DFT results

CaF₂(111) [Fm-3m]/HfSe₂(0001) [P-3m1] heterostructure
functional: r2SCAN+rVV10 with HSE06 band edges
valence band discontinuity ΔE_v (positive if higher in CaF₂): -3.74 eV
conduction band discontinuity ΔE_c (positive if higher in CaF₂): 4.76 eV

orthorhombic Bi₆Cu₃S₁₀I (Pnma)
functional: revPBE
E_form: -0.3 eV atom⁻¹

trigonal LaHfSbO₆ (P312)
functional: DFT-r2SCAN
energy above the convex hull: 37 meV per atom
E_coh per atom: 6.27 eV atom⁻¹
density: 6.84 g/cm³
E_form (SOC): -2.945 eV atom⁻¹

monoclinic YNbO₄ (P2/c), at 600 K
functional: DFT-r2SCAN
third-order force as a percentage of the second-order force for classical thermal displacements: 20
percent 4-phonon contribution to τ⁻¹ of heat-carrying phonons: 9
off-diagonal contribution to lattice thermal conductivity in percent: 18

hexagonal Hf₂AgN (P6₃/mmc)
functional: DFT (LDA)
electronic DOS in a window of about ±0.4 eV centered on the Fermi energy: 0.517 states/eV per atom

CrF2 (P21/c)
functional: r2SCAN+U
average Bader charge of Cr: 1.60 e
average Bader charge of F: -0.80 e

tetragonal NbPd₆Ag (P4/mmm)
functional: DFT-r2SCAN
plasma frequency: 4.36 eV
rms Fermi velocity ⟨v_F²⟩^(1/2): 4.27 ×10⁵ m/s
electrical resistivity times electron MFP: 12.9 ×10⁻¹⁶ Ω m²
lowest plasma frequency ω_p: 3.10 eV
ħω_p (max): 4.87 eV
ρ_0λ along the best axis: 11.2 ×10⁻¹⁶ Ω m²

triclinic ZnAl₂SeTe₃ (P1)
functional: DFT (LDA)
remark: doubtful: it includes the strain energy of another functional's geometry
E_form: -0.5 eV atom⁻¹

monoclinic ordered Ge₀.₇₅Si₀.₂₅ (P2₁/m), -2% biaxial strain in the (001) plane
functional: DFT (LDA)
minimum optical phonon frequency ω_min at the Γ point (imaginary modes negative): 49.72 cm⁻¹

amorphous gallium-germanium-selenium (19 at.% Ga, 38 at.% Ge and 43 at.% Se)
functional: r2SCAN+rVV10
remark: a learned potential made the glass
density: 4.91 g/cm³

monoclinic NpSn₂F₈ (C2/m)
functional: r2SCAN+rVV10
electron DOS effective mass: 16 m_0
N_c at 300 K: 1.5e+21 cm⁻³
E(next same-spin CB) − E(lowest CB): 0.06 eV
energy of the opposite-spin conduction band minimum above the CBM: 0.91 eV
hole effective mass m_h*: 4.5 m_0
m_h* (DOS): 4.2 m_0

monoclinic Ti₅NbC₄ (C2/m)
functional: DFT-r2SCAN
average Bader charge of Ti: 1.28 e
average Bader charge of Nb: 1.79 e
average Bader charge of C: -2.05 e

a-Si₄N₂O₅, substitutional hafnium impurity at the silicon site (Hf_Si), mean over sites
functional: DFT-HSE06
remark: this method missed its lab check in oxides; a learned potential made the glass; HSE06 spreads holes too much in silica; only 3 of 6 sites gave a value; often inside a band
unrelaxed charge transition level from E_VBM, 0 → -1 in the 0 geometry: 6.06 eV
E_c − E_vert(0→-1): -0.40 eV

La4NiAg (P21/m)
functional: DFT-r2SCAN
logarithmic volume derivative of the magnetic moment: 6.98
K: 31.7 GPa

alpha-Ni₂SiO₄, nickel vacancy (V_Ni) diffusion, ion charge: 2, path: the easiest
functional: HSE06 on a learned potential's paths
migration barrier: 1.01 eV

tetragonal BaSrCu₂S₂F₂ (P4mm), (100) surface plane, BaCuSF-terminated, with SrCuSF beneath, from the bulk band edges
functional: DFT-HSE06
surface ionization potential: 3.5 eV

Ba3CdIrO6 (R-3c), 193Ir Mössbauer spectrum
functional: DFT-r2SCAN
chemical isomer shift of Ir relative to iridium metal: -0.88 mm/s

PbI₂ monolayer/HfTe₂ interface
functional: r2SCAN+rVV10 with HSE06 band edges
remark: this method failed a lab check: a barrier's change between two contacts, against spectra
hole barrier height: 1.932 eV

Ti2Mo3 (I4/mmm), spin-orbit: if heavy
functional: r2SCAN with the coupling to phonons
r2SCAN electronic specific heat coefficient γ, including any spin-orbit correction: 34.31 mJ/(mol K²)

amorphous Ge36Se32Te32
functional: r2SCAN+rVV10
remark: a learned potential made the glass
harmonic phonon specific heat at 100 K: 0.197 J/(g K)
harmonic phonon specific heat at 150 K: 0.230 J/(g K)
harmonic phonon specific heat at 200 K: 0.246 J/(g K)
harmonic phonon specific heat at 250 K: 0.254 J/(g K)
harmonic phonon specific heat at 300 K: 0.259 J/(g K)
harmonic phonon specific heat at 400 K: 0.264 J/(g K)

RhCo8S8 (I4/mmm), Fe substituting for Co, 1 in 16
functional: DFT-HSE06
remark: doubtful: the cell isn't fully relaxed
substitution energy: 0.7 eV

Sr3Al2P4 (Pnnm), at 300 K
functional: r2SCAN+rVV10
median v_g of heat-carrying phonons along the κ_max direction: 2.2 km/s
median τ_ph (heat carriers, highest-κ direction): 12 ps

hexagonal Zr₄SnC₂S (P-6m2)
functional: DFT-r2SCAN
calculated band gap: 0.0 eV

PtSe₂(0001) [P-3m1]/SrTiO₃(100) [Pm-3m] interface
functional: r2SCAN+rVV10
closest atomic contact across the interface: 3.12 Å

monoclinic SrCaPb₂Br₈ (P2/m)
functional: r2SCAN+rVV10
electron DOS effective mass: 1.3 m_0
N_c at 300 K: 3.8e+19 cm⁻³
energy offset of the second conduction band from the first: 0.43 eV
hole effective mass m_h*: 1.4 m_0
m_h* (DOS): 2.4 m_0
effective density of states at the valence band edge at 300 K: 9.6e+19 cm⁻³

tetragonal Pd₅AgZn₄ (P4/mmm)
functional: DFT-r2SCAN
4d-projected electron count per Pd site in the occupied bands: 9.6
palladium 4d band centre (filled states only, Fermi level at zero): -3.12 eV
4d-projected electron count per Ag site in the occupied bands: 9.9
silver 4d band centre (filled states only, Fermi level at zero): -4.35 eV
3d-projected electron count per Zn site in the occupied bands: 10
zinc 3d band centre (filled states only, Fermi level at zero): -7.45 eV

orthorhombic BaIr₂In₃ (Cmcm)
functional: DFT-r2SCAN
σ_abs/V for a small spherical nanoparticle in water at λ = 400–700 nm: 23 μm²/μm³
σ_abs/V for a small spherical nanoparticle in water at λ = 700–1350 nm: 7.9 μm²/μm³

rhombohedral Y₂GeC (R-3m)
functional: DFT-r2SCAN
E_form: -0.6 eV atom⁻¹

rhombohedral TlTbTe₂ (R-3m)
functional: r2SCAN+rVV10
5p-projected electron count per Te site in the occupied bands: 4.5
occupied Te 5p band center relative to the valence band maximum: -2.77 eV

orthorhombic SrAcCuO₄ (Cmcm)
functional: DFT-HSE06
calculated min. direct gap: 1.93 eV
calculated E_g^SOC: 1.93 eV

hexagonal Y₂SnC (P6₃/mmc), (10-10) surface plane, 12.4 Å film
functional: DFT-HSE06
remark: doubtful
electronic DOS in a window of about ±0.2 eV centered on the Fermi energy: 0.278 states/eV per atom

CuGa0.875B0.125Se2 (I-42d), random alloy
functional: DFT-r2SCAN
mixing energy: 11.5 meV per atom
regular-solution interaction parameter: 0.420 eV per shared site
density: 5.57 g/cm³
departure of the cell volume from Vegard's law (positive if larger): 0.0 %